Compound & Space group & Case & Theory & Result \\
\hline
Sr5Ge3 & I4/mcm & (001) surface, ending in half a plane of Ge over 2 Sr & DFT-r2SCAN & tensile surface stress averaged over directions -0.7 N/m \\
Li2TeF6 & P-31m & - & DFT (LDA) & volume 10.9 Å³/atom \\
O6PbPtTi & P-31c, trigonal & - & DFT-r2SCAN & energy above hull 66 meV/atom; cohesive energy 4.97 eV/atom; density 8.54 g/cm³; formation energy with spin-orbit coupling -1.594 eV/atom \\
Nb21S8 & I4/m, tetragonal & T = 600 K & DFT-r2SCAN & cubic forces at classical thermal displacements percent of harmonic 21; four phonon percent of heat carrying phonons scattering 8; tunnelling percent of conductivity 8 \\
GaMgPd6 & Cmmm, orthorhombic & - & DFT-r2SCAN & quadrupole coupling size (Ga) 21.0 MHz; highest NQR line (Ga) 10.6 MHz \\
lithium triniobate (LiNb3O8) & Cm, monoclinic & - & DFT-r2SCAN & mean electron effective mass 5.50 m_e \\
Ag3ClF4 & Cc, monoclinic & - & DFT-r2SCAN & net magnetic moment 0.00 μB/atom \\
BiGeTe3 & R-3, rhombohedral & - & r2SCAN+rVV10 & formation energy -0.19 eV/atom \\
Li3NpRh2Se6 & C2/m, monoclinic & - & DFT-r2SCAN & sizes of spin moments (with spin-orbit coupling, Np) 3.35 μB \\
InVF4 & C2/c & - & r2SCAN+U & energy above hull 0.0 meV/atom; density 4.53 g/cm³ \\
LaIr3Zn2 & P6/mmm & - & HSEsol & volume 17.0 Å³/atom \\
In5La2Mg & I4/mmm, tetragonal & - & DFT-r2SCAN & resistivity times mean free path along worst axis 19.4 ×10⁻¹⁶ Ω m² \\